Simulation summary

cubic Fr2NaFeF6 [Fm-3m, No. 225] | r2SCAN + spin-orbit coupling | magnetic anisotropy constant K: -0.023 MJ/m³ | magnetocrystalline energy: -0.025 meV per magnetic atom
hexagonal Sc2GeN [P6_3/mmc, No. 194], (20-21) surface | r2SCAN | surface energy: 1.40 J m-2
hexagonal YAuO2 [P6_3/mmc, No. 194] | HSE06 | calculated min. direct gap: 3.65 eV | calculated SOC-corrected band gap: 3.36 eV | calculated SOC-corrected minimum direct gap: 3.36 eV
tetragonal Ga4PAs2Sb [I-42m, No. 121] | PBEsol | bulk modulus K: 67 GPa
CdSbI [P21/m], sheet, 1 layer | HISS+SOC | calculated energy gap: 1.19 eV
Zr8O2N3 [C2/m] | r2SCAN | calculated density: 6.92 g/cm^3 | ΔE vs. competing phases: 49 meV/atom | cohesive energy E_c: 6.84 eV/atom | N(E_F): 0.47 per eV per atom
Ba3In2As2P2 [C2] | PBEsol | directionally averaged hole effective mass (harmonic mean): 0.312 m₀ | G_VRH: 20.71 GPa | VRH-averaged elastic modulus E: 53.30 GPa | highest Gamma-point phonon wavenumber of the calculated cell: 297.8 cm^-1 | energy of mixing ΔE_mix (reference states: Ba3In2P4 and Ba3In2As4, both in space group C2/c): 3.894 meV/atom | Poisson's ratio (Hill): 0.287
monoclinic Tl2UO2F4 [C2/m, No. 12] | r2SCAN+rVV10 | V_zz at the Tl nucleus: -4.70 ×10²¹ V/m² | Tl-site field-gradient asymmetry parameter: 0.10 | V_zz at the U nucleus: 80.1 ×10²¹ V/m² | U-site field-gradient asymmetry parameter: 0.47 | V_zz at the O nucleus: 1.43 ×10²¹ V/m² | O-site field-gradient asymmetry parameter: 0.24
orthorhombic Cs2CeInCl6 [Pmmn, No. 59] | r2SCAN+U | volume: 39.1 Å³ per atom
Fm-3m Al(100) on Imma SiB3(100) | r2SCAN+rVV10 (remark: this method failed a lab check: work of separation) | W_sep: 2.59 J m-2
rhombohedral CsTbS2 [R-3m, No. 166], electron carriers | r2SCAN + spin-orbit coupling | Seebeck coefficient α for a doping density of 1e+18/cm³ at 300 K: -514 uV/K | Seebeck coefficient α for a doping density of 1e+19/cm³ at 300 K: -318 uV/K | Seebeck coefficient α for a doping density of 1e+20/cm³ at 300 K: -139 uV/K | Seebeck coefficient α for a doping density of 1e+21/cm³ at 300 K: -36 uV/K
orthorhombic La2RhPtSi4 [Amm2, No. 38] | r2SCAN | magnitude of m_s(Rh) with SOC: 0.32 Bohr magnetons | total spin mag. moment incl. SO coupling: 0.61 μB per formula unit
orthorhombic CeB2O4F [Pbca, No. 61] | r2SCAN+U | Pugh's ductility index (B/G): 2.49 | longitudinal sound velocity: 5.59 km s⁻¹ | transverse speed of sound: 2.86 km s⁻¹ | average sound speed v_avg: 3.20 km s⁻¹ | Debye temperature θ_D: 419 K | lower limit of lattice thermal conductivity: 1.2 W/mK
cubic LiCu2Al [Fm-3m, No. 225] | r2SCAN | bulk modulus K: 99 GPa
monoclinic Ag4P2S7 [C2/c, No. 15], Cl-for-S substitution, 8f site at (0.0, 0.37, 0.6) | HSE06 | E(+/-) - E_VBM: 1.57 eV | E_CBM - E(+/-): 1.33 eV
tetragonal ordered AlP0.5As0.5 [P-4m2, No. 115], -3% (110) biaxial strain, out-of-plane dimension fixed | PBEsol | calculated E_g^dir: 1.097 eV
monoclinic Sr2Pr2FeGa2ReO12 [C2/c, No. 15] | r2SCAN | calculated density: 7.13 g/cm^3 | ΔE vs. competing phases: 45 meV/atom
AuIn2SnBi [P3m1], +3% biaxial strain in the (0001) plane, other dimensions held | HSE12s | calculated energy gap: 0.00 eV
hexagonal ordered BaTe0.5S0.5 [P6_3/mmc, No. 194], calculated at 600 K | r2SCAN+rVV10 | percentage ratio of third-order to harmonic forces under classical thermal sampling: 30 | four-phonon percentage of the total scattering rate of heat-carrying phonons: 14 | wave-like tunneling share of κ_L in percent: 9
Ca3At2I4 [P-1] | rVV10 | E_form: -1.86 eV/atom
monoclinic CsNa2Au3Br6 [C2/m, No. 12] | r2SCAN | calculated density: 4.473 g/cm^3 | average nearest-neighbor distance: 2.595 Å | lattice parameter a: 8.359 Å | b lattice parameter: 14.12 Å | Na-site bond length averaged over the 6 nearest neighbours: 2.971 Å
trigonal ordered ZnSe0.2S0.8 [P3m1, No. 156] | r2SCAN | E_form: -0.94 eV/atom
tetragonal BaInAlTe4 [P4/nbm, No. 125], calculated at 600 K | r2SCAN+rVV10 | single-grain lattice thermal conductivity κ_l (a axis, 100 nm grain): 0.62 W/mK | lattice thermal conductivity along the b axis within a single 100 nm grain: 0.62 W/mK | c-axis lattice thermal conductivity of a single 100 nm grain: 0.83 W/mK
Ba0.5Pb0.5Zr0.25Sn0.75O3/LaScO3 on Ba0.5Pb0.5Zr0.25Sn0.75O3(001) | a dielectric-dependent hybrid + spin-orbit coupling | E_v(first layer) - E_v(second layer): 0.036 eV | calculated energy gap of the first layer: 4.325 eV | calculated energy gap of the second layer: 6.072 eV
hexagonal ZnO(10-10)/monoclinic BaBiO3(20-1) heterojunction | r2SCAN+rVV10 with HSE06 band edges | E_v(film) - E_v(substrate): -1.54 eV | E_c(film) - E_c(substrate): 0.40 eV
tetragonal CoPt(100)/orthorhombic PtSi(101) interface | r2SCAN+rVV10 | W_sep: 3.78 J m-2 | shortest interatomic distance across the interface: 2.36 Å | work function of the film minus that of the substrate: -0.430 eV
P63/mmc Ta3AlC2(0001) on Cmc21 WP2(010) | r2SCAN+rVV10 | W_sep: 3.38 J m-2 | shortest interatomic distance across the interface: 2.35 Å | work function of the film minus that of the substrate: 0.0506 eV
smirnite (Bi2O2(TeO3)) | AMSET (on r2SCAN's bands) | photodiode electron mobility μ_n: 6.5 cm²/Vs | mobility μ_p of holes in the photodiode material: 2.6 cm²/Vs
monoclinic BiInS3 [P2_1/m, No. 11], F-for-S substitution, 2e Wyckoff site, (x, y, z) = (0.43, 0.25, 0.15) | HSE06 (remark: further charges may be stable) | E(+/0) - E_VBM: 1.97 eV | E_CBM - E(+/0): 0.00 eV
cubic ordered ZnSe0.75S0.25 [P-43m, No. 215], S self-interstitial | HSE06 | zero-phonon line for electron capture in charge state +1: 1.94 eV | mean energy of the phonons coupled to electron capture by a center of charge +1: 39 meV
orthorhombic Ba2Si5N8 [Pmn2_1, No. 31], Si self-interstitial, under the most favorable growth conditions for the defect | r2SCAN with HSE06 band edges (remark: further charges may be stable) | formation energy in the +4 charge state with the Fermi level at the valence band maximum: -1.87 eV | formation energy in the +3 charge state with the Fermi level at the valence band maximum: -0.02 eV | formation energy in the +2 charge state with the Fermi level at the valence band maximum: 1.02 eV | formation energy in the +1 charge state with the Fermi level at the valence band maximum: 3.86 eV | formation energy in the 0 charge state with the Fermi level at the valence band maximum: 6.87 eV
monoclinic LuBiO4 [C2/c, No. 15], electron carriers | r2SCAN + spin-orbit coupling (remark: The undoped crystal's own electrons and holes change the coefficient by 10 μV/K or more up to 10¹⁸ per cm³ at 900 K, and the second set's often at heavier doping and lower temperature too. Those values hang on the gap, and on giving electrons and holes the same relaxation time. r2SCAN usually makes a gap too narrow. HSE06 gives these bands a gap of 2.07 eV) | maximum power factor per unit relaxation time (PF/τ) at 300 K: 2.2 ×10¹⁰ W/(m K² s) | maximum power factor per unit relaxation time (PF/τ) at 600 K: 6.0 ×10¹⁰ W/(m K² s) | maximum power factor per unit relaxation time (PF/τ) at 900 K: 11 ×10¹⁰ W/(m K² s)